Simulation summary

## Ti2Br5F (Amm2)
PBEsol+DMFT results
maximum PM-phase persistent d-shell moment: 0.530 μ_B
largest instantaneous d-shell moment m_inst: 1.424 μ_B
QP mass enhancement: 1.630